DFT results

Ru4Zr3Ge [Im-3m] was studied in HSEsol, where its polycrystalline P-wave velocity equals 6.148 km/s, its aggregate shear-wave velocity V$_S$ equals 3.378 km/s and its Debye characteristic temperature from elastic data equals 447.9 K.
Within r2SCAN+rVV10, Ba$_3$Mg$_2$Bi$_4$ [C2/m] is found to have a rigidity modulus of 19.3 GPa, a modulus of elasticity in tension of 48.3 GPa, a ν of 0.25, a mass per unit volume of 6.48 g/cc, a bulk modulus under hydrostatic loading of 32.3 GPa and a universal anisotropy of 0.44.
maricite sodium nickel phosphate [Pnma] was studied in r2SCAN+U, where its enthalpy of formation equals -2.20 eV per atom.
Sc$_2$GeBr$_2$ [R$\bar{3}$m] (temp. 600 K) was studied in r2SCAN+rVV10, where its percentage ratio of third-order to harmonic forces under classical thermal sampling equals 27, its percentage contribution of four-phonon processes to the scattering of heat-carrying phonons equals 11 and its percentage contribution of tunneling to thermal conductivity equals 6.
Within r2SCAN+U, Ba$_2$V$_3$O$_9$ [P2$_1$] is found to have a mass per unit volume of 4.54 g/cc and an E$_{hull}$ (compound itself excluded from the hull) of -1 meV per atom.
Mg$_2$RhGe [P6$_3$/mmc] was studied in DFT (r2SCAN), where its reflectance at a wavelength of 450 nm equals 49 %, its reflectance at a wavelength of 550 nm equals 57 %, its reflectance at a wavelength of 633 nm equals 56 % and its reflectance at a wavelength of 650 nm equals 55 %.
A (110) slab of CuSi$_2$P$_3$ [Cc] (outermost layer Cu, subsurface P and Cu, from the bulk band edges) was studied in hybrid DFT (HSE06), where its conduction band minimum below the vacuum level equals 3.79 eV.
PtIn$_4$ [Pm$\bar{3}$m] was studied in r2SCAN-L, where its density of states N(E) averaged over approximately E$_F$ ± 0.2 eV equals 0.600 states/eV per atom.
Within DFT (r2SCAN), Ce$_6$Mg$_{23}$P [Fm$\bar{3}$m] is found to have a DOS at E$_F$ of 0.60 per eV per atom.
cubic double perovskite Cs$_2$AgCrBr$_6$ was studied in r2SCAN+U+rVV10, where its maximum spin moment within an atomic sphere equals 2.99 μ_B.
Pnma Cr3C2(001) on P-4m2 AlInP2(112) [zincblende (110)] was studied in r2SCAN+rVV10, where its minimum distance across the interface d$_{min}$ equals 2.24 Å and its interface dipole equals 0.31 eV.
Within r2SCAN+rVV10 with HSE06 band edges, the point defect V$_{Ga}$ in CdGaSbS [R3m] (in the growth regime where the defect forms most readily) (remark: further charges may be stable) is found to have a formation energy with the Fermi level at midgap of 1.83 eV.
Within DFT (r2SCAN), the 193Ir Mössbauer parameters of CeIrSi [P2$_1$3] is found to have an Ir isomer shift relative to Ir metal of 1.70 mm/s.
Within DFT (r2SCAN), Mg$_2$MnCr$_3$S$_8$ [R$\bar{3}$m] (temp. 300 K) is found to have a median phonon mean free path for heat conduction of 100 nm, a median group velocity of heat-carrying phonons of 3.5 km/s and a τ$_{median}$ of heat-conducting phonons of 24 ps.
Within r2SCAN+rVV10, CaZnPI [R$\bar{3}$m] is found to have an energy separation ΔE to the next valence band of 0.00 eV.
Within DFT (r2SCAN), ScAlCO [R-3m] is found to have a static relative permittivity of 21.8.